Calculated properties

Crystal & Symmetry & Theory & Reflectivity (450 nm) [%] & Reflectivity (550 nm) [%] & Reflectivity (633 nm) [%] & Reflectivity (650 nm) [%] \\
\hline
Pd5Sn2 & Ibam & r²SCAN & 51 & 57 & 58 & 59 \\
Bi8Te3 & R-3m & r2SCAN+rVV10 & 77 & 73 & 68 & 68 \\
SnTaHf$_2$ & P4/mmm & r²SCAN & 49 & 47 & 50 & 50 \\
CaCu3Co4O12 & Im-3 & r2SCAN+U & 33 & 37 & 32 & 32 \\
Nb2Pd9Te & P4/mmm & r²SCAN & 56 & 61 & 59 & 59 \\
Ba$_3$Si$_2$N$_4$ & Imma & r²SCAN & 17 & 13 & 19 & 19 \\
Zn$_2$Ni$_2$La$_3$Si$_4$ & Immm & r²SCAN & 40 & 47 & 48 & 48 \\
Pt$_2$Ge & Pnma & r²SCAN & 52 & 56 & 56 & 56 \\
Bi$_3$In$_2$Ca$_2$ & C2/m & r2SCAN+rVV10 & 57 & 53 & 49 & 48 \\
InRh$_5$La$_2$B$_2$ & P4/mbm & r²SCAN & 44 & 43 & 45 & 45 \\
Hf2BN & Cmcm & r²SCAN & 41 & 48 & 58 & 59 \\
Rh$_4$NiGe$_2$ & R$\bar{3}$m & r²SCAN & 54 & 55 & 57 & 58 \\
InZn$_4$As$_3$ & R$\bar{3}$m & r²SCAN & 48 & 46 & 46 & 46 \\
Bi$_2$Mg & I4/mmm & r2SCAN+rVV10 & 63 & 66 & 72 & 73 \\
Rh$_3$Ge$_2$ & P$\bar{3}$m1 & r²SCAN & 49 & 45 & 49 & 50 \\
CrTiB$_4$ & P6/mmm & r²SCAN & 49 & 52 & 54 & 54 \\
ScPd6In8 & R-3 & r²SCAN & 62 & 59 & 55 & 54 \\
RuW$_3$Ta$_4$ & Pmmm & r²SCAN & 54 & 56 & 58 & 59 \\
Hf4ZrZn5 & P4/mmm & r²SCAN & 56 & 58 & 55 & 55 \\
In$_4$Sc$_3$Ca & R$\bar{3}$m & r²SCAN & 55 & 54 & 53 & 54 \\
Pd$_7$Ge$_2$Sb & I4/mmm & r²SCAN & 51 & 59 & 56 & 56 \\
PdSr$_2$Si & R3m & r2SCAN+rVV10 & 45 & 46 & 64 & 66 \\
InAu$_8$Ge$_2$ & C2/m & r²SCAN & 69 & 71 & 72 & 73 \\
Rh$_5$VTi$_6$ & Immm & r²SCAN & 45 & 57 & 64 & 65 \\